At the r2SCAN+rVV10 level, a NdOBr(001) (P4/nmm)/FeP2(101) (Pnnm) junction shows a work of separation (WoS) of 0.34 J/m2, a shortest nearest-neighbour distance across the interface of 3.06 Å and an interface dipole of -0.49 eV. At the r2SCAN+rVV10 level, a PbZrO3(001) (Pbam)/LaOF(100) (P4/nmm) junction shows a work of separation (WoS) of 1.31 J/m2, a shortest nearest-neighbour distance across the interface of 2.12 Å and an interface dipole of 1.16 eV. According to r2SCAN+rVV10, a VB2(10-12) (P6/mmm)/TiN(100) (Fm-3m) junction has a work of separation (WoS) of 3.49 J/m2, a shortest nearest-neighbour distance across the interface of 1.97 Å and a work function difference (VB2 minus TiN) of 1.05 eV. According to r2SCAN+rVV10, a CsAgO(110) (I4/m)/ZnSe(110) (F-43m) junction has a work of separation (WoS) of 0.285 J/m2, a shortest nearest-neighbour distance across the interface of 2.71 Å and an interface dipole of -1.37 eV. According to r2SCAN+rVV10, the Cu3Au(111)/calcium hexaboride-type YB6(111) interface has an interfacial cleavage energy of 1.84 J/m2, a Wad (capped at 2γ_metal) of 1.84 J/m2, a Young–Dupré contact angle of 83 deg and an interface distance d_int of 1.74 Å. At the r2SCAN+rVV10 level, a GeS(001) (Pnma)/AlF3(01-12) (R-3c) junction shows a work of separation (WoS) of 0.223 J/m2, a shortest nearest-neighbour distance across the interface of 2.66 Å and an interface dipole of -0.854 eV. At the r2SCAN+rVV10 level, C2/m AlWO4(20-1) on I-42d CuGaSe2(101) shows a work of separation (WoS) of 0.787 J/m2, a shortest nearest-neighbour distance across the interface of 1.96 Å and an interface dipole of 0.723 eV. At the r2SCAN+rVV10 level, a ZrCl2(0001) (R3m)/TeO2(100) (P41212) junction shows a work of separation (WoS) of 0.19 J/m2, a shortest nearest-neighbour distance across the interface of 3.34 Å and an interface dipole of -0.06 eV.